{"compound": "MnSrO2I", "space_group": "Cmcm", "system": "at a temperature of 600 K", "method": "r2SCAN+U", "median mean free path of heat-carrying phonons [nm]": 5.1, "median group velocity of heat-carrying phonons [km s⁻¹]": 2.8, "median heat-carrier lifetime [ps]": 1.1}
{"compound": "AlGaBiSe4", "space_group": "P4/nnc", "system": "at a temperature of 600 K", "method": "r2SCAN+rVV10", "median mean free path of heat-carrying phonons [nm]": 37, "median group velocity of heat-carrying phonons [km s⁻¹]": 1.7, "median heat-carrier lifetime [ps]": 21}
{"compound": "CaSr2Ba3O6", "space_group": "C2/m", "system": "at a temperature of 300 K", "method": "DFT-r2SCAN", "median mean free path of heat-carrying phonons [nm]": 14, "median group velocity of heat-carrying phonons [km s⁻¹]": 2.4, "median heat-carrier lifetime [ps]": 5.3}
{"compound": "Sn2MgCa3", "space_group": "Ibam", "system": "at a temperature of 300 K", "method": "DFT-r2SCAN", "median mean free path of heat-carrying phonons [nm]": 27, "median group velocity of heat-carrying phonons [km s⁻¹]": 2.4, "median heat-carrier lifetime [ps]": 10}
{"compound": "NiAu2GeO4", "space_group": "P2/m", "system": "at 600 K", "method": "r2SCAN+U", "median mean free path of heat-carrying phonons [nm]": 24, "median group velocity of heat-carrying phonons [km s⁻¹]": 2.8, "median heat-carrier lifetime [ps]": 9.8}
{"compound": "Pd3Sr2O8", "space_group": "C2/m", "system": "at a temperature of 600 K", "method": "DFT-r2SCAN", "median mean free path of heat-carrying phonons [nm]": 31, "median group velocity of heat-carrying phonons [km s⁻¹]": 2.8, "median heat-carrier lifetime [ps]": 9.1}
{"compound": "SnSrS3", "space_group": "Cmcm", "system": "at a temperature of 300 K", "method": "DFT-r2SCAN", "median mean free path of heat-carrying phonons [nm]": 28, "median group velocity of heat-carrying phonons [km s⁻¹]": 2.6, "median heat-carrier lifetime [ps]": 10}
{"compound": "double perovskite Ba2NaIO6", "system": "at a temperature of 300 K", "method": "DFT-r2SCAN", "median mean free path of heat-carrying phonons [nm]": 23, "median group velocity of heat-carrying phonons [km s⁻¹]": 2.4, "median heat-carrier lifetime [ps]": 10}
{"compound": "hexagonal antiperovskite Ba3SbN", "system": "at a temperature of 300 K", "method": "r2SCAN+rVV10", "median mean free path of heat-carrying phonons [nm]": 6.5, "median group velocity of heat-carrying phonons [km s⁻¹]": 2.0, "median heat-carrier lifetime [ps]": 4.1}
{"compound": "RuY2O6", "space_group": "P21/c", "system": "at a temperature of 600 K", "method": "DFT-r2SCAN", "median mean free path of heat-carrying phonons [nm]": 13, "median group velocity of heat-carrying phonons [km s⁻¹]": 2.7, "median heat-carrier lifetime [ps]": 4.3}
{"compound": "Li3YB2O6", "space_group": "P21/c", "system": "at a temperature of 600 K", "method": "DFT-r2SCAN", "median mean free path of heat-carrying phonons [nm]": 9.4, "median group velocity of heat-carrying phonons [km s⁻¹]": 3.4, "median heat-carrier lifetime [ps]": 2.6}
{"compound": "TbTlP2Se6", "space_group": "P21", "system": "at a temperature of 600 K", "method": "r2SCAN+rVV10", "median mean free path of heat-carrying phonons [nm]": 19, "median group velocity of heat-carrying phonons [km s⁻¹]": 1.5, "median heat-carrier lifetime [ps]": 9.9}